Calculated properties

Q: What does r2SCAN meta-GGA give for Mg3Pt (#194)?
A: The total magnetic moment is 0.00 μB per formula unit.

Task: estimate the r2SCAN+rVV10 result for TlTeO3F3 (R3).
Answer: total magnetic moment 0.00 μB per formula unit

Q: What does r2SCAN meta-GGA give for Mn2Zn (#63)?
A: The total magnetic moment is 0.00 μB per formula unit.

Task: estimate the BEEF-vdW result for BiFeO3 (#167) (remark: other calculations of this phase find no net moment).
Answer: total magnetic moment 3.89 μB per formula unit

Q: What does r2SCAN meta-GGA give for MgAg4In (#12)?
A: The total magnetic moment is 0.00 μB per formula unit.

Q: What does r2SCAN meta-GGA give for V2Sb2Fe2O9 (#14)?
A: The total magnetic moment is 0.00 μB per formula unit.

Task: estimate the r2SCAN+rVV10 result for PbFCl-type BaBrF.
Answer: total magnetic moment 0.00 μB per formula unit

Task: estimate the r2SCAN meta-GGA result for CaMn2B2O7 (#155) (remark: another spin order may be lower).
Answer: total magnetic moment 7.99 μB per formula unit